YGeTaO6 (P42nm) was studied in GGA-PBEsol, where its bulk modulus K equals 203 GPa.

Hf6CN2 (P-31m) was studied in r²SCAN, where its bulk modulus K equals 191 GPa.

Within r²SCAN, tetragonal ordered LiMg0.5Cd0.5P (P-4m2, #115) is found to have a bulk modulus K of 58 GPa.

orthorhombic RuSc2BiO8 (Cmmm, #65) was studied in r²SCAN, where its bulk modulus K equals 178 GPa.

rhombohedral MgGaInS4 (R3m, #160) was studied in r²SCAN, where its bulk modulus K equals 74 GPa.

tetragonal Sn6Fe4Ca (I-42m, #121) was studied in r²SCAN, where its bulk modulus K equals 64 GPa.

Within r²SCAN, monoclinic Cr3Mo2B4 (P21/c, #14) is found to have a bulk modulus K of 293 GPa.

MoAs2 (C2/m) was studied in r²SCAN, where its bulk modulus K equals 150 GPa.

trigonal MgCaLiPTe (P3m1, #156) was studied in r²SCAN, where its bulk modulus K equals 48 GPa.

Nb5VMo2 (C2) was studied in GGA-PBEsol, where its bulk modulus K equals 204 GPa.

Within r²SCAN, cubic RuCoV6 (Pm-3, #200) is found to have a bulk modulus K of 233 GPa.

Within r2SCAN+rVV10, tetragonal ordered Cd0.5Zn0.5SiAs2 (I-4, #82) is found to have a bulk modulus K of 75 GPa.